Simulation summary

Experiment gives HoNaF4 (hexagonal, P-6) a refractive index of 1.51 (along c). an independent-particle absorption spectrum (r²SCAN, shifted to HSE06's gap) predicts that tetragonal HoNaF4 (I41/a, no. 88) (gap: HSE06, wavelength: 589, thickness: 500) (remark: 4f levels left out) has a calculated optical absorption edge minus bandgap of 0.42 eV, a n at 589 nm of 1.47 and a birefringence Δn at 589 nm of 0.007.
an independent-particle absorption spectrum (r²SCAN, shifted to HSE06's gap) predicts that monoclinic YSiBr5 (P21/m, no. 11) has a calculated optical absorption edge minus bandgap of 0.00 eV, a birefringence Δn at 589 nm of 0.157 and a n at 589 nm of 1.92.
an independent-particle absorption spectrum (r²SCAN, shifted to HSE06's gap) predicts that monoclinic YLa3O6 (C2/m, no. 12) (gap: HSE06, wavelength: 420, thickness: 500) has a calculated optical absorption edge minus bandgap of 0.38 eV, a n at 420 nm of 2.10 and a birefringence Δn at 420 nm of 0.033.
an independent-particle absorption spectrum (r²SCAN, shifted to HSE06's gap) gives trigonal Nb3Al5O12 (P-3c1, no. 165) (gap: HSE06, wavelength: 589, thickness: 500) a calculated optical absorption edge minus bandgap of 0.10 eV, a n at 589 nm of 2.59 and a birefringence Δn at 589 nm of 0.839.
an independent-particle absorption spectrum (r²SCAN, shifted to HSE06's gap) gives triclinic AgCa2O3 (P-1, no. 2) a calculated optical absorption edge minus bandgap of 0.08 eV, a birefringence Δn at 589 nm of 1.183 and a n at 589 nm of 2.01.
an independent-particle absorption spectrum (r²SCAN+rVV10, shifted to HSE06's gap) predicts that Cu2GeSeS2 (Cc) has a calculated optical absorption edge minus bandgap of 0.04 eV, a birefringence Δn at 589 nm of 0.302 and a n at 589 nm of 3.71.